We ran a fit to the RPA's screening (on r2SCAN's bands) on Zn2PN3 (space group Cmc21, No. 36) and found that its inverse range of the screening is 1.48 Å⁻¹.
When In2SeS (space group Pmn21) is calculated with a fit to the RPA's screening (on r2SCAN's bands), the inverse range of the screening is 1.21 Å⁻¹.